1. Heusler Co2FeGa: MS2 magnetic moment 5.0 μB/formula unit
2. MnCuP (Pnma): HSE06 magnetic moment 0.00 μB/formula unit
3. Ti3SnO (Pm-3m): MS-B86bl magnetic moment 3.05 μB/formula unit
4. NbSn (P2_13): r²SCAN magnetic moment 0.00 μB/formula unit